natisite-type Na2TiGeO5, mobile electrons | HSE06 + SOC | highest power factor over relaxation time (300 K) 14 ×10¹⁰ W/(m K² s) | highest power factor over relaxation time (600 K) 19 ×10¹⁰ W/(m K² s) | highest power factor over relaxation time (900 K) 19 ×10¹⁰ W/(m K² s)
MgMnV(PO4)2F2 (P1) | r2SCAN+U | mean Bader charge (Mg) 1.78 e | mean Bader charge (Mn) 1.97 e | mean Bader charge (V) 2.07 e | mean Bader charge (P) 3.89 e | mean Bader charge (O) -1.51 e | mean Bader charge (F) -0.77 e
W2TiMoTe8 (Pmm2), neutral Cu_{i}, 24-site supercell | DFT-r2SCAN | density of states within about 0.4 eV of the Fermi level 0.285 states/eV per atom
K2PtBr6 (C2/m) | r2SCAN+rVV10 shifted to the HSE06 gap | refractive index at 589 nm (nearly perpendicular to the ab plane) 2.34 | refractive index at 589 nm (along b) 2.36 | refractive index at 589 nm (at 8° from a) 2.37
AlHfNbO6 (P21/c) | DFT-r2SCAN | volume 11 Å³ per atom
Al3BC3 (P63cm) | DFT-r2SCAN | mean on site force constant (Al) 255 N/m | mean on site force constant (B) 452 N/m | mean on site force constant (C) 374 N/m
Fe2O(CO3)2 (C2/c) | r2SCAN+U+rVV10 | field gradient Vzz (Fe) -7.70 ×10²¹ V/m² | field gradient's asymmetry (Fe) 0.20 | field gradient Vzz (C) 2.80 ×10²¹ V/m² | field gradient's asymmetry (C) 0.21
Li3SmSb2 (P-3m1), Mg_{Li}, Wyckoff position 2d (1/3, 2/3, 0.15) | DFT-HSE06 (remark: 4f levels left out) | transition level above valence band (+1/0) 0.07 eV | transition level below conduction band (+1/0) 0.00 eV
Ag2SnTe3 (Fdd2) | r2SCAN+rVV10 | band centre from the Fermi level (filled shells, Te 5s) -11.58 eV | electrons per atom (filled shells, Te 5p) 4.5 | band centre from the Fermi level (filled shells, Te 5p) -2.97 eV
SrCuAl (P4/nmm) | DFT-r2SCAN | electrons per atom (filled shells, Cu 3d) 9.8 | band centre from the Fermi level (filled shells, Cu 3d) -3.30 eV | electrons per atom (filled shells, Al 3p) 2.7 | band centre from the Fermi level (filled shells, Al 3p) -2.76 eV
PtSbS (Pca21) | DFT-r2SCAN | states at Fermi level with spin-orbit coupling 0.23 per eV per atom
Hf6CuBi2 (P-62m) | DFT-r2SCAN | plasma frequency 2.96 eV | rms Fermi velocity 3.41 ×10⁵ m/s | resistivity times mean free path 19.6 ×10⁻¹⁶ Ω m² | lowest plasma frequency 1.65 eV | highest plasma frequency 4.56 eV | resistivity times mean free path along best axis 8.44 ×10⁻¹⁶ Ω m²
Zr4SnS8 (R-3m) | DFT-r2SCAN | plasma frequency 2.58 eV | rms Fermi velocity 3.88 ×10⁵ m/s | resistivity times mean free path 29.8 ×10⁻¹⁶ Ω m² | lowest plasma frequency 0.55 eV | highest plasma frequency 3.14 eV | resistivity times mean free path along best axis 20.2 ×10⁻¹⁶ Ω m²
HfZrFe2 (Fm-3m) | DFT-r2SCAN | log moment slope with log volume 3.94 | hydrostatic bulk modulus 138 GPa
CsTl2HgBr6 (Cm) | r2SCAN+rVV10 | mean Bader charge (Cs) 0.87 e | mean Bader charge (Tl) 0.75 e | mean Bader charge (Hg) 0.72 e | mean Bader charge (Br) -0.52 e
Cs2Li2TiSe4 (C222) | r2SCAN+rVV10 | mean electron mass 1.90 electron masses